With HSE06, we obtain for the (11-20) surface of BaMnWO6 [P312] (5.1 Å film) a maximum local spin moment of 2.542 μ_B.
With r²SCAN, we obtain for Pt$_4$Ni$_4$V [I4/mmm] a Fermi-level DOS including spin-orbit effects of 0.78 per eV per atom and a cohesion energy calculated with SO coupling of 5.11 eV per atom.
With r2SCAN with HSE06 band edges, we obtain for the Va$_\text{S}$ defect in Na$_2$S$_2$O$_3$ (sodium thiosulfate) [P2$_1$/c] (Wyckoff 4e, fractional coordinates (0.29, 0.1, 0.48), defect formation energy minimized over allowed chemical potentials) a midgap formation energy of 0.82 eV.
Calculations on GdC$_6$N$_9$ [Cmcm] with r²SCAN yield a m*$_h$,a of 4.7 m_e, a hole effective mass along [001] of 5.2 m_e and a hole mass along the b-axis of 25 m_e.
Calculations on quadruple perovskite Fe$_4$Cu$_3$SrO$_{12}$ with r2SCAN+U yield an EFG tensor eigenvalue V$_{zz}$ for Sr of 0.79 ×10²¹ V/m², an asymmetry parameter of the electric field gradient at Sr of 0.05, an absolute value of eQV_zz/h at the strontium nucleus of 5.82 MHz, a highest nuclear quadrupole resonance frequency of strontium of 0.969 MHz, an EFG tensor eigenvalue V$_{zz}$ for Cu of -14.0 ×10²¹ V/m² and an asymmetry parameter of the electric field gradient at Cu of 0.16.
Calculations on WTlCsS$_4$ [P2$_1$/m] with HSE06 yield a calculated band-gap energy of 2.73 eV.
With r2SCAN shifted to the HSE06 gap, we obtain for CsZnPO$_4$ (cesium zinc phosphate) [Pnma] a refractive index extrapolated to infinite wavelength of 1.60, an ε$_{inf}$ of 2.55, a refractive index at a wavelength of 589 nm of 1.61, a double refraction at long wavelengths of 0.008, a refractive-index anisotropy at 589 nm of 0.008 and an Abbe value of 69.
With r²SCAN, we obtain for Sc4AgInGa2 [R-3m] a R(450 nm) of 49 %, a R(550 nm) of 50 %, a R(633 nm) of 52 % and a R(650 nm) of 53 %.
Calculations on Mo$_3$WV [Cmcm] with r²SCAN yield an elastic stiffness constant C$_{11}$ of 423 GPa, an elastic stiffness constant C$_{12}$ of 160 GPa, an elastic stiffness constant C$_{13}$ of 216 GPa, an elastic stiffness constant C$_{22}$ of 483 GPa, an elastic stiffness constant C$_{23}$ of 160 GPa and an elastic stiffness constant C$_{33}$ of 424 GPa.
With r²SCAN, we obtain for ScRu2Ga [Fm-3m] an electron occupation of the 4p subshell per gallium atom of 2.2 and an occupied Ga 4p band centre relative to E$_F$ of -3.13 eV.
As measured, GaTe (C2/m) has a band gap of 1.69 eV (298 K). Calculations on monoclinic gallium telluride with PBE0 yield a calculated band-gap energy of 2.60 eV.
With r²SCAN, we obtain for Nb$_4$MnBa$_6$O$_{18}$ [R$\bar{3}$m] a maximum atomic magnetic moment μ$_{max}$ of 2.56 μ_B, a saturation magnetization of 0.00 T and a min(E$_{non}$-FM) − E$_{FM}$ of -7 meV per magnetic atom.
With r²SCAN, we obtain for Cu$_2$La$_2$Si$_3$ [Cmcm] a density of states at the Fermi level of 0.18 per eV per atom.
Calculations on K$_3$CmAs$_2$S$_8$ [C2/c] with r2SCAN+rVV10 yield a fully spin-polarised energy range at the top of the valence band of 0.05 eV and an energy separation between the spin-up and spin-down conduction band minima of 0.01 eV.
With r²SCAN, we obtain for Eu$_2$O$_2$(SO$_4$) (europium oxysulfate) [C2/c] an electron occupation of the 2p subshell per oxygen atom of 4.8 and an occupied O 2p band centre relative to E$_F$ of -3.32 eV.
With r²SCAN, we obtain for the Be$_\text{Ga}$-Va$_\text{N}$ complex in GaN (gallium nitride) a lowest energy found relative to the nearest-neighbour configuration for defects 3.23 Å apart in charge state +2 of 1.07 eV, a lowest energy found relative to the nearest-neighbour configuration for defects 3.73 Å apart in charge state +2 of 1.13 eV, a lowest energy found relative to the nearest-neighbour configuration for defects 3.74 Å apart in charge state +2 of 1.19 eV and a lowest energy found relative to the nearest-neighbour configuration for defects 4.54 Å apart in charge state +2 of 1.15 eV.